First-principles data

[HSE06] Be2SiC2 in P42/nmc: cell volume = 81.30 Å³, number of atoms in the cell = 10
[PBEsol] Cu2AlGaS4 in #5 (remark: doubtful: it relaxed to a cell whose proportions differ from the given one's by over 8%): cell volume (16 atoms) = 294.2 Å³
[HSE06] BiGaO3 in #161: cell volume (hexagonal axes, Z = 6) = 366.0 Å³
[r2SCAN+rVV10] LiZnAsS4 in #82: cell volume = 304.9 Å³, number of atoms in the cell = 14, volume per atom = 21.78 Å³